- YWN3 (space group C2/c), (110)-oriented surface, terminated by a half-occupied layer of N over Y: r²SCAN displacement of surface nitrogen atoms away from the middle of the slab -0.12 angstrom
- TaW7 (space group Im-3m), (110) surface, ending in 4 W over TaW3: r²SCAN vacuum work function 4.83 eV
- Ba3Sr3Ga4 (space group Amm2): r²SCAN plasma energy ħω_p 1.47 eV, vF,rms 2.26 ×10⁵ m/s, product of electrical resistivity ρ and carrier mean free path λ 56.4 ×10⁻¹⁶ Ω m², minimum plasma frequency 1.43 eV, max. plasma freq. 1.53 eV, ρλ product along the best axis 54.0 ×10⁻¹⁶ Ω m²
- K4Np3VTe8 (space group R-3m): r2SCAN+rVV10 electric field gradient Vzz at V -1.15 ×10²¹ V/m², ηQ(V) 0.00, abs(CQ) for V 1.44 MHz, highest-frequency V NQR line 0.309 MHz
- InAl4PAs4 (space group Imm2): PBEsol speed of sound (shear waves, polycrystal) 3.070 km s⁻¹, elastic-constant Debye temperature TD 356.2 K
- YScPd (space group Pnma): r²SCAN imaginary part of the interband dielectric function at 3 eV 8.6, imaginary part of the interband dielectric function at 5 eV 9.1
- BaLaAgTe2Se (space group Cmcm): r2SCAN+rVV10 valence-band separation Ev1 − Ev2 0.00 eV
- CdCl2 (space group P-3m1): r2SCAN+rVV10 shifted to the HSE06 gap index of refraction at 589 nm for light polarized perpendicular to the c-axis 1.89, n (E ∥ c, λ = 589 nm) 1.85 [observed: CdCl2 (R-3m): refractive index = 1.85 (at 589 nm, middle principal value)]
- CsNdO2 (space group P63/mmc): r²SCAN Frohlich constant for electrons 2.44, e⁻ polaron binding energy 134 meV, m*_pol (electron) 0.89 m₀, average LO phonon energy 53 meV
- RbTlCaBr6 (space group P-31c): r2SCAN+rVV10 E_f -1.46 eV atom⁻¹
- PbZrO3 (space group Pnma): r2SCAN shifted to the HSE06 gap long-wavelength limit of the optical refractive index n∞ 2.37, high-frequency dielectric constant ε∞ 5.62, n(589 nm) 2.46, birefringence in the long-wavelength limit 0.024, birefringence at 589 nm 0.026, Abbe number 21 [observed: PbZrO3 (Pbam): refractive index = 2.2 (at 589 nm, greatest principal value), electronic permittivity = 4.8]
- TiPd9Zn2 (space group P4/mmm): r²SCAN average net Bader charge per Ti atom 1.61 e, average net Bader charge per Pd atom -0.30 e, average net Bader charge per Zn atom 0.55 e